Simulation summary

compound & space group & method & result \\
\hline
MnIrPt14 & Amm2 & DFT-r2SCAN & distance to the convex hull 59 meV atom⁻¹; atomisation energy per atom 5.69 eV per atom; density of states at the Fermi level 1.51 per eV per atom; bare electronic specific heat coefficient γ 56.8 mJ/(mol K²); calculated density 20.35 g/cm^3; ΔE$_f$ with SOC -0.073 eV per atom \\
tetragonal Cu$_2$NiGe (copper nickel germanide) & I4/mmm, no. 139 & DFT-r2SCAN & distance to the convex hull 84 meV atom⁻¹; atomisation energy per atom 4.13 eV per atom; density of states at the Fermi level 0.34 per eV per atom; bare electronic specific heat coefficient γ 3.24 mJ/(mol K²); calculated density 9.06 g/cm^3 \\
monoclinic Mo$_6$Fe$_3$NiN$_2$ (molybdenum iron nickel nitride) & P2$_1$, no. 4 & DFT-r2SCAN & distance to the convex hull 39 meV atom⁻¹; atomisation energy per atom 5.34 eV per atom; density of states at the Fermi level 0.56 per eV per atom; bare electronic specific heat coefficient γ 16.0 mJ/(mol K²); calculated density 9.23 g/cm^3 \\
Sm4Ni2HfTiO12 & P21/m & a learned potential, harmonic, at constant volume, without any electrons' part, on a structure that the potential relaxed and DFT didn't & harmonic heat capacity at 298 K by a learned potential 400 J/(mol K) \\
Ni13In9 with Ag on 6 of 13 Ni sites & - & DFT-r2SCAN & volume change on formation from the elements -10.6 %; enthalpy of formation from the elements -0.0668 eV/atom; formation energy relative to competing phases 0.095 eV/atom \\
trigonal SrMg$_5$P$_4$ (strontium magnesium phosphide) & P-3m1, no. 164 & DFT-PBEsol & lowest optical phonon frequency at Γ (imaginary shown as negative) 87.99 cm-1; ⟨ε$_∞$⟩ 8.667; mean linear thermal expansivity at 300 K 14.23 ppm/K; Grüneisen parameter at 300 K 1.450; heat capacity C$_p$ at 300 K 228.8 J/(mol K); entropy at 298.15 K 272.9 J/(mol K) \\
Ti2Br3ClI2 & Pm & PBEsol+DMFT & electronic heat capacity coefficient 38.704 mJ/(mol K²) \\
hexagonal RuGe (ruthenium germanide) & P6/mmm, no. 191 & PBEsol+DMFT & electronic heat capacity coefficient 7.982 mJ/(mol K²) \\